{"formula": "Ni2Ge3O8", "sg": "No. 166", "case": "temperature: 300", "xc": "r²SCAN+U", "remark": "without scattering by spins", "phonon thermal conductivity κph in the direction where it is highest, from the Boltzmann equation with r2SCAN+U at 300 K [W m⁻¹ K⁻¹]": 17.84, "orientation-averaged κph at 300 K with all elements monoisotopic (Boltzmann transport, r2SCAN with a Hubbard U correction) [W m⁻¹ K⁻¹]": 14.93, "a-axis lattice thermal conductivity κ_lat at 300 K (r2SCAN+U, phonon BTE) [W m⁻¹ K⁻¹]": 17.84, "b-axis lattice thermal conductivity κl at T = 300 K from Boltzmann transport theory at the r²SCAN+U level [W m⁻¹ K⁻¹]": 17.84, "c-axis lattice thermal conductivity at 300 K from the Boltzmann transport equation with r2SCAN+U [W m⁻¹ K⁻¹]": 7.97}
{"formula": "TaCr2", "sg": "Fd-3m", "case": "+2.25% biaxial strain in the (111) plane", "xc": "r2SCAN", "lowest zone-centre optic mode frequency (negative when imaginary) [cm^-1]": 145.7}
{"formula": "Hg2ZnO3", "sg": "No. 9", "xc": "r²SCAN+rVV10", "density [g cm⁻³]": 9.78, "energy above the convex hull of competing phases [meV/atom]": 63, "energy of cohesion [eV per atom]": 2.74}
{"formula": "β-InSe", "sg": "No. 194", "case": "iodine-on-selenium substitution (I_{Se})", "xc": "r²SCAN+rVV10 with HSE06 band edges", "remark": "further charges may be stable", "ε(+/0) − Ev [eV]": 1.18, "Ec − ε(+/0) [eV]": 0.02}